DFT results

Formula  Symmetry  System  Method  Remark  Result
Y3Rh2PtSn3  P-62m, #189  -  DFT-r2SCAN  -  electron occupation of the 5s subshell per tin atom 1.3; occupied Sn 5s band centre relative to E_F -7.85 eV; electron occupation of the 5p subshell per tin atom 2.8; occupied Sn 5p band centre relative to E_F -2.93 eV
RaSr2F6  I4/mmm  -  DFT-r2SCAN  -  in-plane (ab) hole effective mass 4.0 m_e; effective mass of holes in the c direction 9.2 m_e
BaSrPt2Ge6  Amm2  -  DFT-PBEsol  without LO-TO splitting  top zone-centre optical mode 239 cm^-1
Lu2CCl2  R-3m  at 2 GPa  r2SCAN+D4  -  calculated smallest valence-to-conduction band gap at the same k-point 1.329 eV
ScNb2Mn3  P4/mmm, #123  -  r2SCAN+SOC  doubtful: the cells may be in different spin or electronic states, so their differences needn't come from the stated change  density of states N(E) averaged over approximately E_F ± 0.2 eV 1.035 states/eV per atom; largest local spin magnetic moment μ_spin 2.795 μ_B; largest absolute orbital contribution to an atom's magnetic moment 0.018 μ_B
Ti5CuSn3  P63/mcm  -  DFT-r2SCAN  -  magnetic moment per atom 0.26 μB/atom
InGa5P6  Pmm2, #25  -  DFT-PBEsol  -  polycrystalline longitudinal sound velocity 5.837 km/s; transverse elastic wave velocity in the polycrystal 3.365 km/s; Debye characteristic temperature from elastic data 403.8 K
Li4Ni3Mn(PO4)4  Pm, #6  -  r2SCAN+U  -  Curie temperature (Tc) 32 K; T_ord (mean field) 49 K; Curie–Weiss temperature -37 K; magnon bandwidth 15 meV; spin-wave stiffness 86 meV Å²; exchange stiffness 0.37 pJ/m
PdCu14Si  Amm2  -  DFT-r2SCAN  -  E_f -0.05 eV/atom
Sc2IrO6  P42/mnm, #136  -  r2SCAN shifted to the HSE06 gap  -  refractive index perpendicular to the c axis at 589 nm 3.41; n_c(589 nm) 3.15
KNaTiS3  Cmcm, #63  -  r2SCAN+rVV10 shifted to the HSE06 gap  -  calculated onset energy in excess of the band gap E_g 0.19 eV; direct absorption onset at α = 10 μm⁻¹ 2.68 eV; direct absorption coefficient at 589 nm 0.00 per μm; photovoltaic efficiency limit of a 0.5 μm film from direct optical transitions 13.1 %
BaAg2SiTeS3  Cm, #8  -  r2SCAN+rVV10 shifted to the HSE06 gap  -  long-wavelength refractive index 2.50; electronic dielectric constant 6.27; index of refraction n for 589 nm light 2.69; birefringence Δn at long wavelengths 0.189; Δn(589 nm) 0.240; direct absorption onset at α = 1 μm⁻¹ 2.82 eV
W6OBr3Cl7  R32, #155  -  r2SCAN+rVV10  -  volume 24.6 Å3/atom
TbIr3B2(11-22) surface  P6/mmm, #191  -  DFT-r2SCAN  -  workfunction 4.19 eV
AgCuIn2Se3S  P1  -  MACE-MPA-0 (machine-learned potential)  -  volume 26.2 Å3/atom
alpha-Na2NpO4  -  -  DFT-r2SCAN  -  volume 13.6 Å3/atom
LaAgSn2  Cmcm, #63  -  DFT-r2SCAN  -  worst-axis ρ_0λ 52.0 ×10⁻¹⁶ Ω m²
Rb3AgNi2F9  C2/m  -  r2SCAN+U  -  nearest-neighbour bond length d(Ni–F) 1.95 Å; nearest-neighbour bond length d(Ag–F) 2.14 Å; nearest-neighbour bond length d(Rb–F) 2.88 Å
NaGaSeTe  I212121, #24  -  SevenNet-0 (machine-learned potential)  -  frequency of the lowest Γ-point optical mode (negative values denote imaginary frequencies) 27.92 cm^-1
Zn3SiS2F6  P-3m1, #164  -  HSE06+D3  -  volume 16.2 Å3/atom
Ca2IrPtN  P4/mmm  -  DFT-r2SCAN  -  bare plasma frequency ω_pl 4.41 eV; v_F,rms 7.11 ×10⁵ m/s; interconnect figure of merit ρλ 19.2 ×10⁻¹⁶ Ω m²; smallest principal plasma frequency 2.15 eV; maximum Drude plasma frequency 7.02 eV; ρλ along the most favorable axis 8.12 ×10⁻¹⁶ Ω m²
In3BN4  R-3m  at 6 GPa  SOGGA  -  calculated electronic band gap 0.49 eV
Ca2PdPtGe4  Amm2, #38  -  DFT-r2SCAN  -  Pd-site V_zz -3.78 ×10²¹ V/m²; absolute value of the nuclear quadrupole coupling constant of palladium 60.4 MHz; Pd NQR frequency ν_NQR (highest line) 17.6 MHz
InAl3P3Bi  P3m1, #156  at 4.5 GPa  DFT-HSE06  -  frequency of the lowest Γ-point optical mode (negative values denote imaginary frequencies) 35.59 cm^-1